First-principles data

crystal; symmetry; functional; mean Bader basin volume (Sr) [Å³]; mean Bader basin volume (Ca) [Å³]; mean Bader basin volume (Mn) [Å³]; mean Bader basin volume (Fe) [Å³]; mean Bader basin volume (O) [Å³]
Sr7CaMn4Fe4O24; R3m; r2SCAN+U; 14.9; 11.8; 6.6; 6.6; 11.6